First-principles data

Calculations on aluminium arsenate in P2/c with PBE yield a unit-cell volume of 109.7 Å³ and a number of formula units Z of 2.
Calculations on Sr2MnFeO6 in P4/mmm with PET-OMat-S (machine-learned potential) yield a cell volume of 118.5 Å³, a number of formula units Z of 1 and a volume per atom of 11.85 Å³.
Calculations on Ba5OSe4 in Immm with PBEsol yield a unit cell volume (Z = 2) of 641.1 Å³.
With vdW-DF3-opt2, we obtain for V3Zn in Pm-3n a unit cell volume of 105.1 Å³ and a number of atoms in the cell of 8.
Calculations on SrCa3Au2Sb2 in P-4m2 with r2SCAN yield a volume of the conventional unit cell of 218.8 Å³ and a number of atoms in the cell of 8.
Calculations on Ba2AsTaO6 in Fm-3m with LDA yield a cell volume V (40 atoms) of 549.5 Å³.
Calculations on Hf6NiSi2 in P-62m with r2SCAN yield a unit cell volume of 166.8 Å³ and a number of atoms in the cell of 9.
With PBEsol, we obtain for ScSbO4 in P-4m2 a cell volume of 64.56 Å³, a number of atoms in the cell of 6 and a volume per atom of 10.76 Å³.
With r²SCAN+U, we obtain for LiV2O4 in P2/m a volume of the unit cell (7 atoms) of 72.59 Å³.
Calculations on NaLiSeO4 in I-4 with r2SCAN yield a unit cell volume of 206.4 Å³ and a number of atoms in the cell of 14.
Calculations on Ga4BNP4 in Cm with HSE06 yield a cell volume V (20 atoms) of 329.0 Å³.
With r2SCAN, we obtain for Be3Ga2Si6O18 in P6/mcc a unit cell volume of 694.8 Å³, a number of atoms in the cell of 58 and a volume per atom of 11.98 Å³.
With rev-vdW-DF2, we obtain for chalcopyrite zinc germanium arsenide a cell volume (Z = 4) of 368.6 Å³.
Calculations on Sm2Ag2ZnHgGa4 in C222 with PET-OMat-S (machine-learned potential) yield a unit cell volume of 410.5 Å³ and a number of atoms in the cell of 20.
Calculations on Hg4ZrCl6 in P-31m with r²SCAN+rVV10 yield a volume of the unit cell (11 atoms) of 265.5 Å³ and a volume per atom of 24.14 Å³.
Calculations on Sn2Mo2SSe7 in P3m1 with rVV10 yield a cell volume (12 atoms) of 281.8 Å³.